Task: estimate the r²SCAN result for a (100) slab of double perovskite Ba$_2$InTaO$_6$ (terminated by O over 2 Ba and, on the other side, terminated by InTaO$_4$ over O).
Answer: average surface energy 1.20 J/m^2, filled surface-state level above E$_v$ 0.63 eV and azimuthally averaged mean surface stress (tensile > 0) 2.2 N/m